DFT results

monoclinic Ni2O(SO4) (space group C2/m, #12); r2SCAN+U; mean phonon frequency ⟨ω⟩ for Ni atoms: 213 1/cm; mean phonon frequency ⟨ω⟩ for S atoms: 684 1/cm; mean phonon frequency ⟨ω⟩ for O atoms: 508 1/cm
orthorhombic vanadium hemicarbide (space group Pbcn, #60); r2SCAN; mean phonon frequency ⟨ω⟩ for V atoms: 273 1/cm; mean phonon frequency ⟨ω⟩ for C atoms: 639 1/cm
hexagonal LiBaSb (space group P63/mmc, #194); r2SCAN+rVV10; mean phonon frequency ⟨ω⟩ for Li atoms: 292 1/cm; mean phonon frequency ⟨ω⟩ for Ba atoms: 76 1/cm; mean phonon frequency ⟨ω⟩ for Sb atoms: 89 1/cm
tetragonal calcium iron arsenide (space group I4/mmm, #139); r2SCAN; mean phonon frequency ⟨ω⟩ for Ca atoms: 126 1/cm; mean phonon frequency ⟨ω⟩ for Fe atoms: 192 1/cm; mean phonon frequency ⟨ω⟩ for As atoms: 159 1/cm
K4ZnAs2 (space group R-3m); r2SCAN+rVV10; mean phonon frequency ⟨ω⟩ for K atoms: 100 1/cm; mean phonon frequency ⟨ω⟩ for Zn atoms: 144 1/cm; mean phonon frequency ⟨ω⟩ for As atoms: 117 1/cm
rhombohedral ZnMnSeS (space group R3m, #160); r2SCAN; mean phonon frequency ⟨ω⟩ for Zn atoms: 147 1/cm; mean phonon frequency ⟨ω⟩ for Mn atoms: 161 1/cm; mean phonon frequency ⟨ω⟩ for Se atoms: 156 1/cm; mean phonon frequency ⟨ω⟩ for S atoms: 248 1/cm
trigonal AgCuZnF6 (space group P-31c, #163); r2SCAN; mean phonon frequency ⟨ω⟩ for Ag atoms: 105 1/cm; mean phonon frequency ⟨ω⟩ for Cu atoms: 262 1/cm; mean phonon frequency ⟨ω⟩ for Zn atoms: 181 1/cm; mean phonon frequency ⟨ω⟩ for F atoms: 274 1/cm
rhombohedral tantalum(IV) selenide (space group R-3m, #166); r2SCAN+rVV10; mean phonon frequency ⟨ω⟩ for Ta atoms: 114 1/cm; mean phonon frequency ⟨ω⟩ for Se atoms: 175 1/cm
Ca2CoReO6 (space group P21/c); r2SCAN+U; mean phonon frequency ⟨ω⟩ for Ca atoms: 207 1/cm; mean phonon frequency ⟨ω⟩ for Co atoms: 200 1/cm; mean phonon frequency ⟨ω⟩ for Re atoms: 195 1/cm; mean phonon frequency ⟨ω⟩ for O atoms: 415 1/cm
Ag2InAlO4 (space group P-3m1); r2SCAN; mean phonon frequency ⟨ω⟩ for Ag atoms: 118 1/cm; mean phonon frequency ⟨ω⟩ for In atoms: 193 1/cm; mean phonon frequency ⟨ω⟩ for Al atoms: 341 1/cm; mean phonon frequency ⟨ω⟩ for O atoms: 456 1/cm
pseudo-hollandite RbCr5Se8; r2SCAN; mean phonon frequency: 168 1/cm; Debye temperature from the mean phonon frequency: 323 K; max. phononic bandgap width: 15 1/cm; phonon zero-point energy EZP: 31.3 meV/atom; isochoric specific heat capacity (298 K): 0.335 kJ/(kg K)
cubic Ba2ScIrO6 (space group Fm-3m, #225); r2SCAN; mean phonon frequency: 299 1/cm; Debye temperature from the mean phonon frequency: 574 K; max. phononic bandgap width: 139 1/cm; phonon zero-point energy EZP: 55.7 meV/atom; isochoric specific heat capacity (298 K): 0.337 kJ/(kg K)